First-principles data

Q: What does HSE06 give for OsTe2Cl12 (space group P-1, #2)?
A: The calculated electronic band gap is 1.36 eV.